Simulation summary

| formula | space group | method | abs. cross section per particle volume (small sphere in water, 400–700 nm) [μm²/μm³] | abs. cross section per particle volume (small sphere in water, 700–1350 nm) [μm²/μm³] |
|---|---|---|---|---|
| Y5Sc4 | I4/mmm | r²SCAN | 23 | 6.3 |
| intermetallic Zr2Nb3W | R-3m, no. 166 | r²SCAN | 9.8 | 4.2 |
| intermetallic Zr2PdBe2 | P4/mbm, no. 127 | r²SCAN | 17 | 5.1 |
| lanthanum palladium aluminum silicide La2Pd4AlSi3 | P-4m2, no. 115 | r²SCAN | 25 | 7.3 |
| barium gold germanide Ba2AuGe3 | P-6m2, no. 187 | r²SCAN | 20 | 6.3 |
| TaRuZn | Cmcm | r²SCAN | 9.9 | 6.1 |
| dysprosium ruthenium boride DyRu4B4 | I41/acd, no. 142 | r²SCAN | 11 | 3.4 |
| intermetallic LaScPd6 | P4/mmm, no. 123 | r²SCAN | 9.3 | 4.1 |
| Ba3Ag9Zn2 | Immm | r²SCAN | 30 | 5.3 |
| Sc4CNS2 | P2/m, no. 10 | r²SCAN | 9.1 | 15 |
| intermetallic HfCo4Sn | F-43m, no. 216 | r²SCAN | 11 | 3.1 |
| perovskite NaWO3 | - | r²SCAN+U | 43 | 12 |
| Ni5SnB | P4/mmm | r²SCAN | 17 | 4.4 |
| BaRhZn4 | Pmma | r²SCAN | 23 | 5.7 |
| Ca2ScZn3 | Cmmm | r²SCAN | 24 | 7.7 |
| intermetallic Lu3Ru2Pd | P4/mmm, no. 123 | r²SCAN | 21 | 5.7 |
| intermetallic Sc2Ir2Ga3 | C2/m, no. 12 | r²SCAN | 15 | 5.9 |
| Hf4AgN2 | Cmcm | r²SCAN | 17 | 5.5 |
| Hf4NS5 | C2/m, no. 12 | r²SCAN | 17 | 6.2 |
| strontium palladium germanide Sr2PdGe3 | Fmmm, no. 69 | r²SCAN | 14 | 7.6 |
| intermetallic Sr2Pd3AuZn4 | P-4m2, no. 115 | r²SCAN | 30 | 3.8 |
| intermetallic LaSc3 | P-6m2, no. 187 | r²SCAN | 18 | 4.5 |
| calcium gold indium germanide Ca2Au3In4Ge2 | Cmmm, no. 65 | r²SCAN | 16 | 5.9 |
| intermetallic CuIn2 | Fm-3m, no. 225 | r²SCAN | 7.2 | 4.1 |